Simulation summary

r2SCAN+rVV10 with HSE06 band edges gives tungsten at the tantalum position (W_Ta) in Rb2CuTaSe4 (Fddd, no. 70) (Δμ at the growth limit of lowest defect ΔHf) a formation energy with Fermi level at valence band top (charge +1) of -0.90 eV, a formation energy with Fermi level at valence band top (charge 0) of 0.61 eV and a formation energy with Fermi level at valence band top (charge -1) of 3.14 eV.
r²SCAN gives Ti6IrZn (Pm-3) a states at the Fermi level per eV per atom of its element (Ti 3d) of 0.83, a states at the Fermi level per eV per atom of its element (Ir 5d) of 0.24 and a states at the Fermi level per eV per atom of its element (Zn 3d) of 0.030.
LDA predicts that BaCdSn (P63mc, no. 186) has a density of states within about 0.2 eV of the Fermi level of 0.072 states/eV per atom.
MS2 predicts that HfZrInAl (P4mm, no. 99) (in the HfTiInAl lattice) has a density of states within about 0.2 eV of the Fermi level of 0.651 states/eV per atom and a mean Fermi velocity of 4.293 10⁵ m/s.
r2SCAN+U shifted to the HSE06 gap gives YbMn(PO4)2 (P-1) an onset of direct absorption at 1 per μm of 3.48 eV, a computed onset above band gap of 0.05 eV, an onset of direct absorption at 10 per μm of 3.48 eV, a direct absorption at 589 nm of 0.00 per μm and an efficiency of an ideal solar cell 0.5 μm thick by direct absorption of 1.2 %.
vdW-DF-cx predicts that Ta3NbSe2 (P4mm) has a formation energy of -0.51 eV per atom.
r²SCAN predicts that Mg5(BO3)3F (Pnma, no. 62) has a mean electron effective mass of 0.48 electron masses.
r2SCAN+U and HSE06 gives BaLuFe4O7 (P21, no. 4) a strongest infrared line of 345 cm-1, a strongest infrared line's intensity of 853 km/mol, a total infrared intensity of 8855 km/mol and a highest polar longitudinal frequency of 650 cm-1.
r2SCAN+U gives Na3In2CrO6 (C2/m, no. 12) a distance to the next valence band of its spin of 0.08 eV.
r2SCAN+rVV10 predicts that KNaBeCl4 (P21/m, no. 11) has an energy above hull of 2 meV/atom, a cohesive energy of 3.64 eV/atom and a density of 2.16 g/cm³.
r²SCAN gives Ba2InGe2 (C2/m, no. 12) a nearest neighbours (Ge–Ge) of 2.50 Å, a nearest neighbours (In–Ge) of 2.78 Å and a nearest neighbours (Ba–Ge) of 3.33 Å.
r²SCAN predicts that NaGaW2O8 (P2/c, no. 13) has a quadrupole coupling size (Ga) of 10.0 MHz, a highest NQR line (Ga) of 5.40 MHz, a field gradient Vzz (W) of 20.1 ×10²¹ V/m² and a field gradient's asymmetry (W) of 0.86.
r2SCAN+DMFT at 600 K predicts that FeNb6O4 (P4/mmm, no. 123) (double counting: following, bands: r2scan, kelvin: 600) has a magnetic ions' share of the states at the poorer edge of the gap by DMFT, taken as 0 if there is no gap or a wide band sets it of 0.00 %.
r2SCAN+rVV10 predicts that PrRhIn4 (Cmcm) has a bulk modulus of 82 GPa.
PET-OMat-S (machine-learned potential) predicts that MnReRh4Al6 (I4/mmm, no. 139) has a bulk modulus of 181 GPa.
r²SCAN predicts that Li2InSn (Pmmn, no. 59) has a colour CIELAB (L*) of 87, a colour CIELAB (a*) of -1, a colour CIELAB (b*) of 1 and a colour CIELAB (C*) of 2.